DFT results

Ti5Au (Cmmm); r²SCAN; average Bader volume of Au 28.8 Å³
MgFeCoP2 (I-4m2); r²SCAN; average Bader volume of Mg 5.6 Å³; average Bader volume of Fe 11.7 Å³; average Bader volume of Co 11.9 Å³; average Bader volume of P 16.8 Å³